Simulation summary

At the DFT (r2SCAN) level, LiMgCl3 (R3c) shows a unit cell volume (hexagonal axes, Z = 6) of 595.8 Å³ and a volume per atom of 19.86 Å³. At the PET-OMAD-S (machine-learned potential) level, W$_2$IrRh$_3$Al$_2$ (Amm2) shows a cell volume V of 221.6 Å³, a number of atoms in the cell of 16 and a volume per atom of 13.85 Å³. According to DFT (r2SCAN), NiGeSb (Pca2$_1$) has a cell volume V of 216.7 Å³ and a number of formula units Z of 4. At the DFT-PBEsol level, RhNi$_2$Al$_3$ (P$\bar{3}$m1) shows a unit cell volume (Z = 1) of 73.83 Å³. At the DFT (LDA) level, Hg$_5$Se$_2$Te$_3$ (I$\bar{4}$m2) shows a unit cell volume (20 atoms) of 642.1 Å³. According to DFT (r2SCAN), Sc2TeS (R3m) has a volume of the conventional unit cell (hexagonal axes) of 253.4 Å³ and a number of formula units Z of 3. According to r2SCAN+rVV10, LiTlCd$_2$Br$_6$ (C2/c) has a conventional cell volume of 1311 Å³ and a number of formula units Z of 4. At the r2SCAN+D3(BJ) level, Mo$_2$SeTe$_3$ (P2$_1$/m) shows a volume of the unit cell of 296.2 Å³, a number of atoms in the cell of 12 and a volume per atom of 24.68 Å³.